Simulation summary

Calculations on ordered Hg0.75Zn0.25Te (space group I-42m, tetragonal) with DFT-PBEsol yield a C44 of 23.03 GPa, a Poisson's ratio (Hill) of 0.336, an isotropic aggregate V_P of 2.958 km/s, a transverse acoustic velocity v_T in polycrystalline form of 1.469 km/s and an elastic Debye temperature θ_D of 153.5 K. Calculations on Cu2In2Sb (space group P-3m1, trigonal) with MACE-MPA-0 (machine-learned potential) yield a C44 of 12.76 GPa, a Poisson's ratio (Hill) of 0.416, an isotropic aggregate V_P of 3.013 km/s, a transverse acoustic velocity v_T in polycrystalline form of 1.144 km/s and an elastic Debye temperature θ_D of 138.7 K. With SevenNet-0 (machine-learned potential), we obtain for HfZrN2O (space group I4mm, tetragonal) a C44 of 12.72 GPa, a Poisson's ratio (Hill) of 0.403, an isotropic aggregate V_P of 5.381 km/s, a transverse acoustic velocity v_T in polycrystalline form of 2.173 km/s and an elastic Debye temperature θ_D of 280.3 K. Calculations on RhCo4 (space group R-3m, rhombohedral) with PET-OMat-S (machine-learned potential) yield a C44 of 86.95 GPa, a Poisson's ratio (Hill) of 0.255, an isotropic aggregate V_P of 5.709 km/s, a transverse acoustic velocity v_T in polycrystalline form of 3.272 km/s and an elastic Debye temperature θ_D of 476.5 K. Calculations on CrCo4Al3 (space group P4/mmm, tetragonal) with MACE-MPA-0 (machine-learned potential) yield a C44 of 138.2 GPa, a Poisson's ratio (Hill) of 0.279, an isotropic aggregate V_P of 6.761 km/s, a transverse acoustic velocity v_T in polycrystalline form of 3.740 km/s and an elastic Debye temperature θ_D of 548.6 K. Calculations on ZrGeO4 (space group I41/a) with DFT-r2SCAN yield a C44 of 76.9 GPa and a C66 of 106 GPa. With PET-OMAD-S (machine-learned potential), we obtain for Al2SnBi2 (space group I4/mmm, tetragonal) a C44 of 10.90 GPa, an ω_max(Γ) of the simulation cell of 276.0 1/cm, a Poisson's ratio (Hill) of 0.408, an isotropic aggregate V_P of 3.009 km/s, a transverse acoustic velocity v_T in polycrystalline form of 1.184 km/s and an elastic Debye temperature θ_D of 135.1 K. Calculations on Mg2YCo2 (space group I4/mmm, tetragonal) with PET-OMat-S (machine-learned potential) yield a C44 of 28.77 GPa, a Poisson's ratio (Hill) of 0.330, an isotropic aggregate V_P of 4.851 km/s, a transverse acoustic velocity v_T in polycrystalline form of 2.446 km/s and an elastic Debye temperature θ_D of 309.7 K. Calculations on CMn2 (space group P-3m1, trigonal) with SevenNet-0 (machine-learned potential) yield a C44 of 84.10 GPa, a Poisson's ratio (Hill) of 0.353, an isotropic aggregate V_P of 7.293 km/s, a transverse acoustic velocity v_T in polycrystalline form of 3.479 km/s and an elastic Debye temperature θ_D of 536.1 K. Calculations on LaZrAs2 (space group R-3m) with SevenNet-l3i5 (machine-learned potential) yield a C44 of 62.46 GPa, a Poisson's ratio (Hill) of 0.301, an isotropic aggregate V_P of 4.676 km/s, a transverse acoustic velocity v_T in polycrystalline form of 2.492 km/s and an elastic Debye temperature θ_D of 286.3 K. With MACE-MPA-0 (machine-learned potential), we obtain for Sc2HfAg (space group P4/mmm, tetragonal) a C44 of 50.24 GPa, a Poisson's ratio (Hill) of 0.284, an isotropic aggregate V_P of 4.130 km/s, a transverse acoustic velocity v_T in polycrystalline form of 2.267 km/s and an elastic Debye temperature θ_D of 269.9 K. With SevenNet-l3i5 (machine-learned potential), we obtain for CrNi12Sn3 (space group P4/mmm) a C44 of 75.38 GPa, a Poisson's ratio (Hill) of 0.346, an isotropic aggregate V_P of 5.290 km/s, a transverse acoustic velocity v_T in polycrystalline form of 2.567 km/s and an elastic Debye temperature θ_D of 370.3 K. With SevenNet-0 (machine-learned potential), we obtain for Ge3SeTe2 (space group I4/mmm) a C44 of 12.50 GPa, a Poisson's ratio (Hill) of 0.270, an isotropic aggregate V_P of 4.061 km/s, a transverse acoustic velocity v_T in polycrystalline form of 2.281 km/s and an elastic Debye temperature θ_D of 255.5 K. Calculations on MgZrCoIn (space group F-43m, cubic) with DFT-PBEsol yield a C44 of 70.14 GPa, a Poisson's ratio (Hill) of 0.309, an isotropic aggregate V_P of 5.020 km/s, a transverse acoustic velocity v_T in polycrystalline form of 2.637 km/s and an elastic Debye temperature θ_D of 344.3 K. With DFT-r2SCAN, we obtain for NaLaHfSnO6 (space group R3, rhombohedral) a C44 of 33.98 GPa, an ω_max(Γ) of the simulation cell of 792.5 1/cm, a Poisson's ratio (Hill) of 0.346, an isotropic aggregate V_P of 5.735 km/s, a transverse acoustic velocity v_T in polycrystalline form of 2.781 km/s and an elastic Debye temperature θ_D of 395.2 K. With PET-MAD-S 1.6 (machine-learned potential), we obtain for BaAgCl6 (space group R-3m, rhombohedral) a C44 of 20.91 GPa, a Poisson's ratio (Hill) of 0.306, an isotropic aggregate V_P of 3.566 km/s, a transverse acoustic velocity v_T in polycrystalline form of 1.887 km/s and an elastic Debye temperature θ_D of 211.2 K. Calculations on ordered Sr0.5Ca0.5Te (space group R-3m, rhombohedral) with PET-OMAD-S (machine-learned potential) yield a C44 of 30.79 GPa, a Poisson's ratio (Hill) of 0.242, an isotropic aggregate V_P of 3.789 km/s, a transverse acoustic velocity v_T in polycrystalline form of 2.211 km/s and an elastic Debye temperature θ_D of 226.3 K. With SevenNet-l3i5 (machine-learned potential), we obtain for RuCo2Ni (space group P4/mmm, tetragonal) a C44 of 157.9 GPa and a Poisson's ratio (Hill) of 0.322. Calculations on TaPt7 (space group I4/mmm, tetragonal) with PET-OMat-S (machine-learned potential) yield a C44 of 93.89 GPa, a Poisson's ratio (Hill) of 0.361, an isotropic aggregate V_P of 4.099 km/s, a transverse acoustic velocity v_T in polycrystalline form of 1.909 km/s and an elastic Debye temperature θ_D of 255.1 K. With MACE-MPA-0 (machine-learned potential), we obtain for W2IrRu (space group I4/mmm) a C44 of 168.4 GPa, a Poisson's ratio (Hill) of 0.267, an isotropic aggregate V_P of 5.468 km/s, a transverse acoustic velocity v_T in polycrystalline form of 3.081 km/s and an elastic Debye temperature θ_D of 412.6 K. Calculations on InGa3Al4P8 (space group R3m) with MACE-MPA-0+D3(BJ) (machine-learned potential) yield a C44 of 33.71 GPa, a Poisson's ratio (Hill) of 0.306, a H_V (empirical estimate) of 6.006 GPa, an isotropic aggregate V_P of 6.494 km/s, a transverse acoustic velocity v_T in polycrystalline form of 3.431 km/s and an elastic Debye temperature θ_D of 414.7 K. With MACE-MPA-0 (machine-learned potential), we obtain for Ta3Pt4 (space group I4/mmm, tetragonal) a C44 of 107.1 GPa and a Poisson's ratio (Hill) of 0.361. Calculations on In3B2AsSb4 (space group R3m, rhombohedral) with PET-OMAD-S (machine-learned potential) (remark: doubtful: the cell isn't fully relaxed) yield a C44 of 2.36 GPa, a Poisson's ratio (Hill) of 0.416, a H_V (empirical estimate) of 1.488 GPa, an isotropic aggregate V_P of 3.406 km/s, a transverse acoustic velocity v_T in polycrystalline form of 1.290 km/s and an elastic Debye temperature θ_D of 147.0 K. With DFT-PBEsol, we obtain for Al5N2P3 (space group R3m, rhombohedral) a C44 of 43.80 GPa, a Poisson's ratio (Hill) of 0.294, a H_V (empirical estimate) of 7.675 GPa, an isotropic aggregate V_P of 8.125 km/s, a transverse acoustic velocity v_T in polycrystalline form of 4.386 km/s and an elastic Debye temperature θ_D of 577.5 K. With PET-OMat-S (machine-learned potential), we obtain for HfTiMoPd (space group P4mm) a C44 of 43.22 GPa, a Poisson's ratio (Hill) of 0.354, an isotropic aggregate V_P of 4.589 km/s, a transverse acoustic velocity v_T in polycrystalline form of 2.181 km/s and an elastic Debye temperature θ_D of 283.8 K. Calculations on Y4AlBi5 (space group I4/m, tetragonal) with PET-OMAD-S (machine-learned potential) yield a C44 of 14.16 GPa, a Poisson's ratio (Hill) of 0.293, an isotropic aggregate V_P of 3.347 km/s, a transverse acoustic velocity v_T in polycrystalline form of 1.811 km/s and an elastic Debye temperature θ_D of 194.3 K. With Stillinger-Weber (force field), we obtain for ordered ZnS0.8Te0.2 (space group I-4m2, tetragonal) a C44 of 23.93 GPa, a Poisson's ratio (Hill) of 0.363, an isotropic aggregate V_P of 5.266 km/s, a transverse acoustic velocity v_T in polycrystalline form of 2.444 km/s and an elastic Debye temperature θ_D of 293.9 K. Calculations on La6MoO12 (space group R-3, rhombohedral) with PET-OMat-S (machine-learned potential) yield a C44 of 52.71 GPa, a Poisson's ratio (Hill) of 0.305, an isotropic aggregate V_P of 5.619 km/s, a transverse acoustic velocity v_T in polycrystalline form of 2.974 km/s and an elastic Debye temperature θ_D of 391.3 K. Calculations on ordered SnS0.2Se0.8 (space group I4/mmm, tetragonal) with DFT-PBEsol yield a C44 of 16.67 GPa, a Poisson's ratio (Hill) of 0.275, an isotropic aggregate V_P of 4.007 km/s, a transverse acoustic velocity v_T in polycrystalline form of 2.234 km/s and an elastic Debye temperature θ_D of 250.8 K. With PET-OMat-S (machine-learned potential), we obtain for ordered GaSb0.25P0.75 (space group P63mc, hexagonal) a C44 of 34.63 GPa, a Poisson's ratio (Hill) of 0.234, a H_V (empirical estimate) of 6.217 GPa, an isotropic aggregate V_P of 5.151 km/s, a transverse acoustic velocity v_T in polycrystalline form of 3.036 km/s and an elastic Debye temperature θ_D of 352.5 K. Calculations on CdZnS2 (space group I-42d) with vdW-DF-cx yield a C44 of 33.34 GPa, a Poisson's ratio (Hill) of 0.346, an isotropic aggregate V_P of 4.644 km/s, a transverse acoustic velocity v_T in polycrystalline form of 2.256 km/s and an elastic Debye temperature θ_D of 267.2 K. With PET-OMat-S (machine-learned potential), we obtain for Zr3PtGa5 (space group P-62m, hexagonal) a C44 of 74.99 GPa, a Poisson's ratio (Hill) of 0.332, an isotropic aggregate V_P of 4.499 km/s, a transverse acoustic velocity v_T in polycrystalline form of 2.255 km/s and an elastic Debye temperature θ_D of 288.1 K.